Simulation summary

Calculations on hexagonal LaGa2(0001) on a hexagonal AlN(11-20) substrate with r2SCAN+rVV10 (remark: this method failed a lab check: work of separation) yield an ideal work of separation of 1.93 J/m².
Calculations on cubic GaP(110) on a rhombohedral Bi2Te2S(0001) substrate with r2SCAN+rVV10 yield an ideal work of separation of 0.277 J/m², a shortest distance across the interface of 3.51 angstrom and an interfacial dipole shift of 0.226 eV.
Calculations on the WC-ended W2C(110)–Ca(001) interface with r2SCAN+rVV10 yield an ideal work of separation of 2.67 J/m², a work of adhesion W_ad (at most 2γ_metal) of 1.10 J/m², a wetting angle θ of 0 degrees and an interfacial distance of 1.53 angstrom.
With r2SCAN+rVV10, we obtain for Fm-3m SrTe(100) on P-3m1 ThCu2P2(0001) an ideal work of separation of 0.71 J/m², a shortest distance across the interface of 2.67 angstrom and an interfacial dipole shift of -0.76 eV.